Computed values

At the r2SCAN+rVV10 level, the Au(001)/corundum-type In₂O₃(112̄0) interface (remark: this method failed a lab check: a work of adhesion's change between two substrates) shows a work of separation of 1.12 J/m², a work of adhesion (at most twice the metal's surface energy) of 1.12 J/m² and a contact angle of 101 degrees.
At the r2SCAN+rVV10 level, the Au(111)/CuAlS₂(110) interface, fit 2 (remark: this method failed a lab check: work of separation) shows a work of separation of 0.920 J/m².